Calculated properties

La6Ge2SbTe3 (C2/m) by r2SCAN+rVV10 → E_hull 0.0 meV atom⁻¹, cohesive energy Ec 5.24 eV atom⁻¹, electronic density of states at the Fermi level N(EF) 0.23 per eV per atom, unrenormalised electronic heat capacity coefficient 6.6 mJ/(mol K²), theoretical density 6.19 g/cm^3, E_form (SOC) -1.584 eV atom⁻¹
CaIrO3 (R-3c) by DFT-r2SCAN → E_hull 81 meV atom⁻¹, cohesive energy Ec 5.36 eV atom⁻¹, electronic density of states at the Fermi level N(EF) 0.32 per eV per atom, unrenormalised electronic heat capacity coefficient 3.70 mJ/(mol K²), theoretical density 8.09 g/cm^3, E_form (SOC) -1.850 eV atom⁻¹
Y2AgGe2 (C2/m) by DFT-r2SCAN → E_hull 69 meV atom⁻¹, cohesive energy Ec 4.53 eV atom⁻¹, electronic density of states at the Fermi level N(EF) 0.43 per eV per atom, unrenormalised electronic heat capacity coefficient 5.05 mJ/(mol K²), theoretical density 6.62 g/cm^3
ScPdAs (Pnma) by DFT-r2SCAN → E_hull 0.0 meV atom⁻¹, cohesive energy Ec 4.88 eV atom⁻¹, electronic density of states at the Fermi level N(EF) 0.03 per eV per atom, unrenormalised electronic heat capacity coefficient 0.21 mJ/(mol K²), theoretical density 7.33 g/cm^3
ZrAu4 (I4/m) by DFT-r2SCAN → E_hull 14 meV atom⁻¹, cohesive energy Ec 4.33 eV atom⁻¹, electronic density of states at the Fermi level N(EF) 0.30 per eV per atom, unrenormalised electronic heat capacity coefficient 3.50 mJ/(mol K²), theoretical density 16.19 g/cm^3, E_form (SOC) -0.471 eV atom⁻¹
Ti3Mo2Si3 (Amm2) by DFT-r2SCAN → E_hull 93 meV atom⁻¹, cohesive energy Ec 5.54 eV atom⁻¹, electronic density of states at the Fermi level N(EF) 0.59 per eV per atom, unrenormalised electronic heat capacity coefficient 11.12 mJ/(mol K²), theoretical density 5.91 g/cm^3
Ho2Rh3Sn5 (Cmc21) by DFT-r2SCAN (remark: 4f levels left out) → E_hull 0.0 meV atom⁻¹, electronic density of states at the Fermi level N(EF) 0.39 per eV per atom, unrenormalised electronic heat capacity coefficient 9.2 mJ/(mol K²), theoretical density 9.83 g/cm^3, E_form (SOC) -0.747 eV atom⁻¹
CrV2Se4S2 (P3m1) by r2SCAN+rVV10 → E_hull 133 meV atom⁻¹, cohesive energy Ec 4.16 eV atom⁻¹, electronic density of states at the Fermi level N(EF) 0.25 per eV per atom, unrenormalised electronic heat capacity coefficient 5.22 mJ/(mol K²), theoretical density 4.88 g/cm^3
Ba2Au4SnBi3 (P-4m2) by r2SCAN+rVV10 → E_hull 26 meV atom⁻¹, cohesive energy Ec 3.65 eV atom⁻¹, electronic density of states at the Fermi level N(EF) 0.31 per eV per atom, unrenormalised electronic heat capacity coefficient 7.2 mJ/(mol K²), theoretical density 10.76 g/cm^3, E_form (SOC) -0.553 eV atom⁻¹
La2In2Ga (C2/m) by DFT-r2SCAN → E_hull 55 meV atom⁻¹, cohesive energy Ec 3.76 eV atom⁻¹, electronic density of states at the Fermi level N(EF) 0.61 per eV per atom, unrenormalised electronic heat capacity coefficient 7.20 mJ/(mol K²), theoretical density 6.56 g/cm^3
TiNi2Cu (I4/mmm) by DFT-r2SCAN → E_hull 9 meV atom⁻¹, cohesive energy Ec 4.81 eV atom⁻¹, electronic density of states at the Fermi level N(EF) 0.43 per eV per atom, unrenormalised electronic heat capacity coefficient 4.04 mJ/(mol K²), theoretical density 8.07 g/cm^3
YbRhCu (Imma) by DFT-r2SCAN → E_hull 0.0 meV atom⁻¹, cohesive energy Ec 4.29 eV atom⁻¹, electronic density of states at the Fermi level N(EF) 1.63 per eV per atom, unrenormalised electronic heat capacity coefficient 11.49 mJ/(mol K²), theoretical density 11.33 g/cm^3, E_form (SOC) -0.528 eV atom⁻¹
Y12Co6Ge (Im-3) by DFT-r2SCAN → E_hull 42 meV atom⁻¹, cohesive energy Ec 4.46 eV atom⁻¹, electronic density of states at the Fermi level N(EF) 0.50 per eV per atom, unrenormalised electronic heat capacity coefficient 22.6 mJ/(mol K²), theoretical density 5.50 g/cm^3
MgTi4AlN2 (P-6m2) by DFT-r2SCAN → E_hull 41 meV atom⁻¹, cohesive energy Ec 5.35 eV atom⁻¹, electronic density of states at the Fermi level N(EF) 0.50 per eV per atom, unrenormalised electronic heat capacity coefficient 9.36 mJ/(mol K²), theoretical density 4.08 g/cm^3
Ca5Ag (Pnma) by DFT-r2SCAN → E_hull 5 meV atom⁻¹, cohesive energy Ec 2.33 eV atom⁻¹, electronic density of states at the Fermi level N(EF) 0.99 per eV per atom, unrenormalised electronic heat capacity coefficient 13.98 mJ/(mol K²), theoretical density 2.27 g/cm^3
CaPdSn (P-62m) by DFT-r2SCAN → E_hull 38 meV atom⁻¹, cohesive energy Ec 3.95 eV atom⁻¹, electronic density of states at the Fermi level N(EF) 0.43 per eV per atom, unrenormalised electronic heat capacity coefficient 3.03 mJ/(mol K²), theoretical density 6.57 g/cm^3, E_form (SOC) -0.802 eV atom⁻¹
YbBe13 (Fm-3c) by DFT-r2SCAN → E_hull 0.0 meV atom⁻¹, cohesive energy Ec 3.84 eV atom⁻¹, electronic density of states at the Fermi level N(EF) 0.19 per eV per atom, unrenormalised electronic heat capacity coefficient 6.4 mJ/(mol K²), theoretical density 3.68 g/cm^3, E_form (SOC) -0.170 eV atom⁻¹ [measured: density 3.651 g/cm³ (X-ray density)]
Y2Ge (Cmcm) by DFT-r2SCAN → E_hull 77 meV atom⁻¹, cohesive energy Ec 4.79 eV atom⁻¹, electronic density of states at the Fermi level N(EF) 0.27 per eV per atom, unrenormalised electronic heat capacity coefficient 1.89 mJ/(mol K²), theoretical density 5.21 g/cm^3
Ba2PdCuZn6 (Fm-3m) by DFT-r2SCAN → E_hull 102 meV atom⁻¹, cohesive energy Ec 2.31 eV atom⁻¹, electronic density of states at the Fermi level N(EF) 0.56 per eV per atom, unrenormalised electronic heat capacity coefficient 13.1 mJ/(mol K²), theoretical density 6.17 g/cm^3
IrPdGe2 (P21/m) by DFT-r2SCAN → E_hull 0.0 meV atom⁻¹, cohesive energy Ec 5.16 eV atom⁻¹, electronic density of states at the Fermi level N(EF) 0.21 per eV per atom, unrenormalised electronic heat capacity coefficient 1.96 mJ/(mol K²), theoretical density 11.59 g/cm^3, E_form (SOC) -0.401 eV atom⁻¹
MgMn2Pd5 (I4/mmm) by DFT-r2SCAN → E_hull 7 meV atom⁻¹, cohesive energy Ec 4.11 eV atom⁻¹, electronic density of states at the Fermi level N(EF) 0.26 per eV per atom, unrenormalised electronic heat capacity coefficient 4.96 mJ/(mol K²), theoretical density 9.21 g/cm^3
Ca4Au5Ge2 (P2/m) by DFT-r2SCAN → E_hull 91 meV atom⁻¹, cohesive energy Ec 3.73 eV atom⁻¹, electronic density of states at the Fermi level N(EF) 0.40 per eV per atom, unrenormalised electronic heat capacity coefficient 10.3 mJ/(mol K²), theoretical density 8.64 g/cm^3, E_form (SOC) -0.714 eV atom⁻¹
Co5Ni2 (C2/m) by DFT-r2SCAN → E_hull 24 meV atom⁻¹, cohesive energy Ec 4.70 eV atom⁻¹, electronic density of states at the Fermi level N(EF) 0.79 per eV per atom, unrenormalised electronic heat capacity coefficient 13.09 mJ/(mol K²), theoretical density 9.17 g/cm^3
HfTiC (Pmmn) by DFT-r2SCAN → E_hull 63 meV atom⁻¹, cohesive energy Ec 6.92 eV atom⁻¹, electronic density of states at the Fermi level N(EF) 0.55 per eV per atom, unrenormalised electronic heat capacity coefficient 3.93 mJ/(mol K²), theoretical density 8.90 g/cm^3, E_form (SOC) -0.706 eV atom⁻¹
La3Pt4Ge2Si2 (Immm) by DFT-r2SCAN → E_hull 9 meV atom⁻¹, cohesive energy Ec 5.88 eV atom⁻¹, electronic density of states at the Fermi level N(EF) 0.57 per eV per atom, unrenormalised electronic heat capacity coefficient 14.9 mJ/(mol K²), theoretical density 10.13 g/cm^3, E_form (SOC) -1.177 eV atom⁻¹
Sc8GaC4 (I4/m) by DFT-r2SCAN → E_hull 110 meV atom⁻¹, cohesive energy Ec 5.61 eV atom⁻¹, electronic density of states at the Fermi level N(EF) 0.57 per eV per atom, unrenormalised electronic heat capacity coefficient 17.6 mJ/(mol K²), theoretical density 3.58 g/cm^3
LuAuIn (P-62m) by DFT-r2SCAN → E_hull 0.0 meV atom⁻¹, cohesive energy Ec 4.18 eV atom⁻¹, electronic density of states at the Fermi level N(EF) 0.30 per eV per atom, unrenormalised electronic heat capacity coefficient 2.13 mJ/(mol K²), theoretical density 12.37 g/cm^3, E_form (SOC) -0.826 eV atom⁻¹
Yb2CdGe2 (P4/mbm) by DFT-r2SCAN → E_hull 20 meV atom⁻¹, cohesive energy Ec 3.25 eV atom⁻¹, electronic density of states at the Fermi level N(EF) 0.83 per eV per atom, unrenormalised electronic heat capacity coefficient 9.75 mJ/(mol K²), theoretical density 8.92 g/cm^3, E_form (SOC) -0.691 eV atom⁻¹
ErCuSi (P63/mmc) by DFT-r2SCAN → E_hull 0.0 meV atom⁻¹, electronic density of states at the Fermi level N(EF) 0.35 per eV per atom, unrenormalised electronic heat capacity coefficient 2.49 mJ/(mol K²), theoretical density 7.99 g/cm^3
Hf2Ir2Al (Immm) by DFT-r2SCAN → E_hull 80 meV atom⁻¹, cohesive energy Ec 7.06 eV atom⁻¹, electronic density of states at the Fermi level N(EF) 0.60 per eV per atom, unrenormalised electronic heat capacity coefficient 7.10 mJ/(mol K²), theoretical density 14.4 g/cm^3, E_form (SOC) -0.955 eV atom⁻¹
GaSi23 (Pm-3n) by DFT-r2SCAN → E_hull 132 meV atom⁻¹, cohesive energy Ec 4.46 eV atom⁻¹, electronic density of states at the Fermi level N(EF) 0.18 per eV per atom, unrenormalised electronic heat capacity coefficient 10.3 mJ/(mol K²), theoretical density 2.25 g/cm^3
TmPtP (P-6m2) by DFT-r2SCAN (remark: 4f levels left out) → E_hull 0.0 meV atom⁻¹, electronic density of states at the Fermi level N(EF) 0.33 per eV per atom, unrenormalised electronic heat capacity coefficient 2.37 mJ/(mol K²), theoretical density 11.93 g/cm^3, E_form (SOC) -1.481 eV atom⁻¹